compound	space group	case	functional	remark	result	observed
Ge, doped with 10^19.1 cm⁻³ Ga, grown at 900 °C	-	-	VASP (PBEsol with hybrid band edges)	an upper limit	common logarithm of the compensating charge per cubic centimetre 12	-
Mn5VO8	Cm	-	r2SCAN+U	the magnetic order is undecided	net spin moment 0.0 Bohr magnetons per atom	-
SnO2	I-42d, tetragonal	-	PBE0@PBE	-	theoretical smallest direct gap 4.678 eV	SnO2 (rutile, P42/mnm): band gap 3.5 eV
MgAl	Fd-3m	-	DFT (PBEsol)	-	density of states N(E) averaged over approximately E_F ± 0.2 eV 0.422 states/eV per atom; average v_F 9.977 10⁵ m/s	-
LiSr2ReH6	Fm-3m, cubic	-	DFT (PBE)	-	atomic volume 11 Å³/atom	-
WMo2	P-3m1, trigonal	-	PET-MAD-S 1.6 (machine-learned potential)	-	atomic volume 16 Å³/atom	-
ScCo3B	Pm-3m	-	r2SCAN meta-GGA	-	ΔH_f -0.3 eV atom⁻¹	-
LiMg	Cmme	2 + 2 superlattice	DFT (PBEsol)	-	Li–neighbour distance averaged over the 12 closest atoms 3.069 Å	-
Mg2PdGa	F-43m	-	r2SCAN meta-GGA	-	width of the transparency window above the lowest plasmon 0.00 eV; photon-energy span of the hyperbolic band 0.00 eV; chroma C* 5; L* 78; a* value -4; CIE b* -3	-
Mn2Fe2GaN5	C2, monoclinic	-	r2SCAN meta-GGA	-	density 5.44 g/cc; energy above the convex hull of competing phases 96 meV per atom; E_coh per atom 4.58 eV atom⁻¹; density of states at the Fermi energy 0.41 per eV per atom	-
ferruccite (NaBF4)	Cmcm, orthorhombic	-	r2SCAN meta-GGA	-	theoretical minimum direct energy gap 9.38 eV	-
K2TiSe3	Cmc21, orthorhombic	-	DFT (PBE)	-	density 3.23 g/cc; E_coh per atom 3.73 eV atom⁻¹	-
ordered CrBr0.5Cl2.5	Cm, monoclinic	-	r2SCAN+rVV10	-	ΔH_f -1.5 eV atom⁻¹	-
Ca2SiS4	Ama2	-	r2SCAN meta-GGA	-	ΔH_f -1.7 eV atom⁻¹	-
defect chalcopyrite HgAl2S4	-	-	DFT (PBE)	-	average electron effective mass 0.25 m_e	-
Li2PbF6	P-31m, trigonal	-	DFT (PBE)	-	atomic volume 12 Å³/atom	-